| crystal | symmetry | theory | result | lab value |
|---|---|---|---|---|
| AlCu2La | R-3m | r2SCAN | energy above hull 6 meV/atom; cohesive energy 4.17 eV/atom; states at Fermi level 0.67 per eV per atom; unenhanced Sommerfeld coefficient 6.28 mJ/(mol K²); density 6.13 g/cm³ | - |
| AlNi | Pmmn | r2SCAN | energy above hull 69 meV/atom; cohesive energy 4.73 eV/atom; states at Fermi level 0.45 per eV per atom; unenhanced Sommerfeld coefficient 2.14 mJ/(mol K²); density 5.99 g/cm³ | AlNi (B2, Pm-3m): density = 5.9 g/cm³ |
| Hf3Sn | Pm-3m | r2SCAN | energy above hull 23 meV/atom; cohesive energy 5.85 eV/atom; states at Fermi level 0.63 per eV per atom; unenhanced Sommerfeld coefficient 5.96 mJ/(mol K²); density 12.61 g/cm³; formation energy with spin-orbit coupling -0.266 eV/atom | - |
| V3Fe2N | P4132 | r2SCAN | energy above hull 139 meV/atom; cohesive energy 5.16 eV/atom; states at Fermi level 0.59 per eV per atom; unenhanced Sommerfeld coefficient 8.40 mJ/(mol K²); density 6.90 g/cm³ | - |
| Ga4La2RhSn2 | I4/mmm | r2SCAN | energy above hull 79 meV/atom; cohesive energy 4.13 eV/atom; states at Fermi level 0.42 per eV per atom; unenhanced Sommerfeld coefficient 8.91 mJ/(mol K²); density 7.54 g/cm³; formation energy with spin-orbit coupling -0.664 eV/atom | - |
| Co2TaZr2 | Immm | r2SCAN | energy above hull 105 meV/atom; cohesive energy 5.91 eV/atom; states at Fermi level 0.83 per eV per atom; unenhanced Sommerfeld coefficient 9.80 mJ/(mol K²); density 9.49 g/cm³; formation energy with spin-orbit coupling -0.159 eV/atom | - |
| Bi2Ni3 | P-3m1 | r²SCAN+rVV10 | energy above hull 82 meV/atom; cohesive energy 3.88 eV/atom; states at Fermi level 0.83 per eV per atom; unenhanced Sommerfeld coefficient 9.75 mJ/(mol K²); density 10.4 g/cm³; formation energy with spin-orbit coupling 0.126 eV/atom | - |
| Ce3Rb2S6 | C2/m | r²SCAN+rVV10 | energy above hull 21 meV/atom; cohesive energy 5.11 eV/atom; states at Fermi level 1.26 per eV per atom; unenhanced Sommerfeld coefficient 32.6 mJ/(mol K²); density 3.76 g/cm³ | - |
| CoFeY2 | Amm2 | r2SCAN | energy above hull 119 meV/atom; cohesive energy 4.40 eV/atom; states at Fermi level 0.79 per eV per atom; unenhanced Sommerfeld coefficient 7.44 mJ/(mol K²); density 5.69 g/cm³ | - |
| Al5CuNi4 | P4/mmm | r2SCAN | energy above hull 9 meV/atom; cohesive energy 4.64 eV/atom; states at Fermi level 0.34 per eV per atom; unenhanced Sommerfeld coefficient 8.1 mJ/(mol K²); density 6.02 g/cm³ | - |
| Ag2Sn | I4/mmm | r2SCAN | energy above hull 83 meV/atom; cohesive energy 2.92 eV/atom; states at Fermi level 0.31 per eV per atom; unenhanced Sommerfeld coefficient 2.22 mJ/(mol K²); density 9.29 g/cm³; formation energy with spin-orbit coupling 0.085 eV/atom | - |
| Cu3Au2Al2 | C2/m | r2SCAN | energy above hull 58 meV/atom; cohesive energy 3.88 eV/atom; states at Fermi level 0.26 per eV per atom; unenhanced Sommerfeld coefficient 4.27 mJ/(mol K²); density 10.75 g/cm³; formation energy with spin-orbit coupling -0.229 eV/atom | - |
| HfRh6Zn5 | Cmmm | r2SCAN | energy above hull 0.0 meV/atom; cohesive energy 4.49 eV/atom; states at Fermi level 0.36 per eV per atom; unenhanced Sommerfeld coefficient 10.1 mJ/(mol K²); density 11.2 g/cm³; formation energy with spin-orbit coupling -0.621 eV/atom | - |
| ordered Hf0.5Ti0.5P | P63mc | r2SCAN | energy above hull 5 meV/atom; cohesive energy 5.83 eV/atom; states at Fermi level 0.34 per eV per atom; unenhanced Sommerfeld coefficient 1.58 mJ/(mol K²); density 7.15 g/cm³; formation energy with spin-orbit coupling -1.370 eV/atom | - |
| La3NbSb5 | P63/mcm | r²SCAN+rVV10 | energy above hull 42 meV/atom; cohesive energy 4.80 eV/atom; states at Fermi level 0.43 per eV per atom; unenhanced Sommerfeld coefficient 9.09 mJ/(mol K²); density 7.47 g/cm³; formation energy with spin-orbit coupling -1.092 eV/atom | - |
| Se2SiY3 | Immm | r2SCAN | energy above hull 0.0 meV/atom; cohesive energy 5.43 eV/atom; states at Fermi level 0.28 per eV per atom; unenhanced Sommerfeld coefficient 3.96 mJ/(mol K²); density 5.12 g/cm³ | - |
| Ca2Cu4Ge4Y | Immm | r2SCAN | energy above hull 30 meV/atom; cohesive energy 4.09 eV/atom; states at Fermi level 0.40 per eV per atom; unenhanced Sommerfeld coefficient 10.3 mJ/(mol K²); density 6.06 g/cm³ | - |
| Fe5TaV4 | P4/mmm | r2SCAN | energy above hull 87 meV/atom; cohesive energy 5.04 eV/atom; states at Fermi level 0.76 per eV per atom; unenhanced Sommerfeld coefficient 17.9 mJ/(mol K²); density 8.48 g/cm³; formation energy with spin-orbit coupling -0.047 eV/atom | - |
| Sr3CaPt | C2/c | r²SCAN+rVV10 | energy above hull 38 meV/atom; cohesive energy 3.26 eV/atom; states at Fermi level 0.55 per eV per atom; unenhanced Sommerfeld coefficient 6.50 mJ/(mol K²); density 3.89 g/cm³; formation energy with spin-orbit coupling -0.397 eV/atom | - |
| B6V2W | P6/mmm | r2SCAN | energy above hull 91 meV/atom; cohesive energy 6.60 eV/atom; states at Fermi level 0.38 per eV per atom; unenhanced Sommerfeld coefficient 8.10 mJ/(mol K²); density 7.98 g/cm³; formation energy with spin-orbit coupling -0.539 eV/atom | - |
| Ca2LaZn | P4mm | r2SCAN | energy above hull 31 meV/atom; cohesive energy 2.53 eV/atom; states at Fermi level 0.62 per eV per atom; unenhanced Sommerfeld coefficient 5.84 mJ/(mol K²); density 3.49 g/cm³ | - |
| Al2MgNi9 | P4/mmm | r2SCAN | energy above hull 32 meV/atom; cohesive energy 4.52 eV/atom; states at Fermi level 0.49 per eV per atom; unenhanced Sommerfeld coefficient 14.0 mJ/(mol K²); density 7.49 g/cm³ | - |
| InPdSc2 | P4/mmm | r2SCAN | energy above hull 87 meV/atom; cohesive energy 4.31 eV/atom; states at Fermi level 0.57 per eV per atom; unenhanced Sommerfeld coefficient 5.40 mJ/(mol K²); density 6.42 g/cm³ | - |
| ScY3 | Cmcm | r2SCAN | energy above hull 33 meV/atom; cohesive energy 4.06 eV/atom; states at Fermi level 0.88 per eV per atom; unenhanced Sommerfeld coefficient 8.32 mJ/(mol K²); density 4.11 g/cm³ | - |
| Au6GaPd2 | P-1 | r2SCAN | energy above hull 85 meV/atom; cohesive energy 3.64 eV/atom; states at Fermi level 0.34 per eV per atom; unenhanced Sommerfeld coefficient 7.11 mJ/(mol K²); density 16.12 g/cm³; formation energy with spin-orbit coupling -0.134 eV/atom | - |
| CoIrLa6Mg2 | I4/m | r2SCAN | energy above hull 96 meV/atom; cohesive energy 4.08 eV/atom; states at Fermi level 1.04 per eV per atom; unenhanced Sommerfeld coefficient 24.4 mJ/(mol K²); density 5.63 g/cm³; formation energy with spin-orbit coupling -0.192 eV/atom | - |
| Bi3Y5 | Pnma | r²SCAN+rVV10 | energy above hull 0.0 meV/atom; cohesive energy 4.56 eV/atom; states at Fermi level 0.43 per eV per atom; unenhanced Sommerfeld coefficient 8.16 mJ/(mol K²); density 7.60 g/cm³; formation energy with spin-orbit coupling -0.863 eV/atom | - |
| Ba3Ga8Pd3 | Immm | r2SCAN | energy above hull 63 meV/atom; cohesive energy 3.51 eV/atom; states at Fermi level 0.26 per eV per atom; unenhanced Sommerfeld coefficient 8.5 mJ/(mol K²); density 6.77 g/cm³ | - |
| η-NTi4Zn2 | - | r2SCAN | energy above hull 83 meV/atom; cohesive energy 4.49 eV/atom; states at Fermi level 0.69 per eV per atom; unenhanced Sommerfeld coefficient 11.41 mJ/(mol K²); density 5.79 g/cm³ | - |
| Ca6FeMn7O24Sr2 | Amm2 | r²SCAN+U | energy above hull 60 meV/atom; states at Fermi level 0.08 per eV per atom; unenhanced Sommerfeld coefficient 7.2 mJ/(mol K²); density 4.86 g/cm³ | - |
| Ir3Nb3Rh2 | Immm | r2SCAN | energy above hull 62 meV/atom; cohesive energy 6.98 eV/atom; states at Fermi level 0.74 per eV per atom; unenhanced Sommerfeld coefficient 14.00 mJ/(mol K²); density 14.38 g/cm³; formation energy with spin-orbit coupling -0.538 eV/atom | - |
| Ag3Br8K2 | C2/m | r²SCAN+rVV10 | energy above hull 67 meV/atom; cohesive energy 2.57 eV/atom; states at Fermi level 0.48 per eV per atom; unenhanced Sommerfeld coefficient 14.7 mJ/(mol K²); density 4.16 g/cm³ | - |